DFT results

compound	symmetry	system	method	remark	result
Sc2Pt3Cu2	C2/m	-	DFT (r2SCAN)	-	width of hyperbolic range 0.00 eV; mean interband ε2 from 800 to 2500 nm 33
cubic Sr3BiN(110)/trigonal BaMg2P2(0001) heterojunction	-	-	r²SCAN+rVV10 with HSE06 band edges	-	valence offset (film less substrate) 0.963 eV; conduction offset (film less substrate) -0.0683 eV
Mg2LuWO6	C2/m	-	DFT (PBEsol)	-	formation energy -2.62 eV per atom
Cs2PdCuCl6	I4/mmm	-	HISS	-	volume 26.4 Å³ per atom
amorphous Ge22Se53Te25	-	-	r²SCAN+rVV10	a learned potential made the glass	density 4.59 g/cm³
Cd2ZnS3	Imm2	F on S's site, site 2b at 0 0.5 0.72, in the growth that favours it most	r²SCAN with HSE06 band edges	further charges may be stable	formation energy with Fermi level at valence band top (charge +1) -0.69 eV; formation energy with Fermi level at valence band top (charge -1) 3.79 eV
Y5N (11-20)	R-3m	thickness t = 3.5 Å	HSEsol	-	work function 2.87 eV
RhPTe	Pbca	-	DFT (r2SCAN)	-	electron effective mass 1.10 electron masses